DFT results

| compound | space group | functional | result |
|---|---|---|---|
| Pb4AtI7 | #8 | r2SCAN+rVV10 | unit-cell volume 1025 Å³; number of atoms in the cell 24; volume per atom 42.69 Å³ |
| Al4AsBi3 | #215 | r2SCAN | unit-cell volume 237.1 Å³; number of formula units Z 1; volume per atom 29.63 Å³ |
| Na2Li6Ir6As7 | #174 | r2SCAN+rVV10 | unit-cell volume 328.0 Å³; number of formula units Z 1; volume per atom 15.62 Å³ |
| InPbS3 | #162 | r2SCAN+D3(BJ) | unit-cell volume 277.3 Å³; number of formula units Z 2 |